First-principles data

| compound | space group | functional | result |
|---|---|---|---|
| cubic Zr-Ni-Ag compound ZrNi4Ag | F-43m | r2SCAN meta-GGA | conventional cell volume 311.8 Å³; number of atoms in the cell 24 |
| orthorhombic Ta-Pd compound TaPd5 | Cmmm | GAM | cell volume V 191.0 Å³; number of atoms in the cell 12 |
| monoclinic strontium calcium vanadium oxide SrCaV2O7 | C2 | r2SCAN meta-GGA | volume of the conventional unit cell 340.3 Å³; number of formula units Z 2; volume per atom 15.47 Å³ |
| rhombohedral Pt8TeSe7 | R3m | rev-vdW-DF2 | unit cell volume (hexagonal axes) 974.3 Å³; number of formula units Z 3 |
| trigonal Nb-Co-Ni-Ga compound Nb2Co8NiGa | P3m1 | SevenNet-0 (machine-learned potential) | conventional cell volume 147.8 Å³; number of atoms in the cell 12 |
| orthorhombic Cu2SiS3 | Cmc21 | r2SCAN meta-GGA | cell volume V 418.1 Å³; number of formula units Z 4 |
| rhombohedral MgGeAs2 | R-3m | SevenNet-l3i5 (machine-learned potential) | volume of the conventional unit cell (hexagonal axes) 244.2 Å³; number of atoms in the cell 12 |
| trigonal hafnium tantalum gallium carbide HfTaGaC | P-3m1 | r2SCAN meta-GGA | cell volume (8 atoms) 121.1 Å³ |